First-principles data

With DFT-r2SCAN, we obtain for Fe₂ZrO₄ [#82] a net magnetic moment of 0.00 μB per formula unit.